When monoclinic La3Mg7Cu4 (space group C2/m) is calculated with r²SCAN, the C46 is 2.5 GPa.
We ran r²SCAN on monoclinic Nb2Mn3Fe (space group C2) and found that its C46 is 2.8 GPa.
When tetragonal Hf3ZrO8 (space group I-42m) is calculated with r²SCAN, the C11 is 493 GPa, the C12 is 135 GPa, the C13 is 67.6 GPa, the C33 is 309 GPa, the C44 is 17.9 GPa and the C66 is 71.5 GPa.
When ScInS3 (space group Cmc21) is calculated with r2SCAN+rVV10, the C44 is 7.6 GPa, the C55 is 27.2 GPa and the C66 is 15.3 GPa.
We ran r²SCAN on hexagonal CaMoN2 (space group P63/mmc) and found that its C11 is 438 GPa, its C12 is 154 GPa, its C13 is 103 GPa, its C33 is 515 GPa and its C44 is 166 GPa.
When Li2HfO3 (space group C2/c) is calculated with r²SCAN, the C46 is -23.0 GPa.
When rhombohedral LaMg3P3 (space group R-3) is calculated with r²SCAN, the C11 is 116 GPa, the C12 is 42.2 GPa, the C13 is 37.1 GPa, the C33 is 99.9 GPa, the C44 is 48.2 GPa and the C14 is 1.1 GPa.
When monoclinic Nb2NiGe (space group P21/m) is calculated with r²SCAN, the C44 is 139 GPa, the C55 is 65.9 GPa, the C66 is 102 GPa and the C35 is 32.8 GPa.